Calculated properties

tetragonal Y₄Cu₂AuSb₈ [I4̄2m, no. 121]
functional: DFT (r2SCAN)
compression modulus: 73 GPa

orthorhombic TlLu₂F₇ [Cmmm, no. 65]
functional: DFT (r2SCAN)
E_hull: 21 meV per atom
E_coh: 5.59 eV per atom
mass density: 6.98 g cm⁻³
formation enthalpy with spin-orbit coupling: -3.871 eV per atom

Na3BiO(OH)4·2H2O [P-1], holes
functional: r2SCAN with spin–orbit coupling
remark: The holes are so heavy that they may hop rather than move in bands, which the calculation assumes
maximum PF/τ at 300 K: 6.9 ×10¹⁰ W/(m K² s)
maximum PF/τ at 600 K: 9.4 ×10¹⁰ W/(m K² s)
maximum PF/τ at 900 K: 9.7 ×10¹⁰ W/(m K² s)

monoclinic Ba₂Sr₆Cu₃Co₅O₂₄ [P2, no. 3]
functional: hybrid DFT (HSE06)
calculated band gap: 0.00 eV

triclinic PrMoO₄Br [P1̄, no. 2]
functional: DFT (r2SCAN)
elastic stiffness constant C24: 5.8 GPa
elastic stiffness constant C25: -1.3 GPa
elastic stiffness constant C26: -4.5 GPa
elastic stiffness constant C34: 9.6 GPa
elastic stiffness constant C35: 3.6 GPa
elastic stiffness constant C36: -7.1 GPa

Ca2ZrTiSi2O10 [P-1]
functional: DFT (r2SCAN)
vib. free energy (50 K): 79 meV per atom
vib. free energy (100 K): 78 meV per atom
vib. free energy (200 K): 71 meV per atom
vib. free energy (298 K): 57 meV per atom
vib. free energy (600 K): -19 meV per atom
vib. free energy (1000 K): -174 meV per atom

HfTiSi2O8 [I-4m2]
functional: DFT (r2SCAN)
energy separation ΔE to the next valence band: 0.21 eV

Y3Co4 [Immm]
functional: DFT (r2SCAN)
largest atomic magnetic moment: 1.54 μ_B
μ_0M_s: 0.00 T
abs((N_↑ − N_↓)/(N_↑ + N_↓)) at EF: 0.00 %
FM stabilisation energy against the most favourable competing order: -48.6 meV per magnetic atom

ZnTa2O6 [P42/mnm]
functional: DD-r2SCANH with spin-orbit coupling
calculated band gap: 5.11 eV
observed: ZnTa2O6 (Pbcn): band gap = 4.36 eV

Ca9Ge3O2 [P-3m1], (01-12) surface
functional: DFT (r2SCAN)
surface ionization potential: 2.07 eV

tetragonal Ba₂CaAl [P4mm, no. 99], fixed Sr₂CaAl cell
functional: hybrid DFT (HSE06)
density of states within about 0.2 eV of the Fermi energy: 1.002 states/eV per atom
mean carrier speed at the Fermi energy: 2.918 10⁵ m/s

monoclinic NdHf₃S₆ [C2/m, no. 12]
functional: r2SCAN+rVV10
minimum plasma frequency over polarization directions: 2.52 eV
ratio of the second-largest to the largest principal plasma energy: 0.97
flat-surface absorptance averaged over the solar spectrum: 58 %
visible light transmittance of a film 10 nm thick: 71 %
plasmonic figure of merit −ε′/ε″ at 633 nm: 0.00
633 nm reflectivity: 23 %

triclinic C₈H₁₈N₂S [P1̄, no. 2]
functional: r2SCAN+rVV10
elastic stiffness constant C45: -0.4 GPa
elastic stiffness constant C46: 0.0 GPa
elastic stiffness constant C56: 0.3 GPa

tetragonal ZrSnO₄ [I4₁/a, no. 88]
functional: r2SCAN shifted to the HSE06 gap
refractive index perpendicular to the c axis at 589 nm: 2.16
c-axis refractive index at 589 nm: 2.08

FeVO₄-II
functional: a test of r2SCAN+U's magnetic order (no splitting calculated)
average altermagnetic spin splitting (HSE06): 0.000 eV

Pm-3m SrTiO3(110) on P-4m2 HgCdTe2(100) [zincblende (110)]
functional: r2SCAN+rVV10 with HSE06 band edges
ΔEv (film relative to the substrate): -2.51 eV
ΔEc (film relative to the substrate): 0.394 eV